Simulation summary

Cu$_{2}$HfP$_{2}$ (space group P$\bar{3}$m1, No. 164) was studied in r²SCAN, where its volume of the conventional unit cell equals 75.97 Å³ and its number of atoms in the cell equals 5.

V$_{2}$MoO$_{8}$ (space group Pmn2$_{1}$, No. 31) was studied in r2SCAN+U, where its unit cell volume (22 atoms) equals 290.0 Å³ and its volume per atom equals 13.18 Å³.

Within r²SCAN, OsAsP (space group P2/m, No. 10) is found to have a volume of the unit cell (Z = 2) of 95.58 Å³ and a volume per atom of 15.93 Å³.

Ga2AlN3 (space group I-4m2) was studied in PET-OMAD-S (machine-learned potential), where its volume of the unit cell (12 atoms) equals 132.9 Å³.

Ti$_{4}$C$_{3}$Cl (space group P6$_{3}$/mmc, No. 194) was studied in r²SCAN, where its volume of the conventional unit cell equals 187.2 Å³ and its number of formula units Z equals 2.

Within r2SCAN+rVV10, BaCaSi$_{2}$N$_{4}$ (space group Pbcm, No. 57) is found to have a cell volume of 441.9 Å³ and a number of atoms in the cell of 32.

Y$_{3}$As$_{2}$Te (space group P$\bar{3}$m1, No. 164) was studied in r²SCAN, where its volume of the unit cell (6 atoms) equals 157.2 Å³ and its volume per atom equals 26.20 Å³.

Si$_{4}$GeC$_{3}$ (space group P$\bar{4}$3m, No. 215) was studied in PET-OMat-S (machine-learned potential), where its cell volume V equals 102.9 Å³ and its number of formula units Z equals 1.

TiZnIn$_{2}$ (space group P4/mmm, No. 123) was studied in GGA-PBEsol, where its unit-cell volume equals 72.50 Å³, its number of formula units Z equals 1 and its volume per atom equals 18.13 Å³.

Within GGA-PBE, KTaF$_{6}$ (space group P4$_{2}$/mcm, No. 132) is found to have a cell volume (Z = 2) of 284.8 Å³.

LaBiGa$_{2}$O$_{6}$ (space group P4/mmm, No. 123) was studied in SevenNet-l3i5 (machine-learned potential), where its unit cell volume (10 atoms) equals 119.3 Å³.

ErZn2 (space group Imma) was studied in r²SCAN, where its cell volume V (12 atoms) equals 228.6 Å³.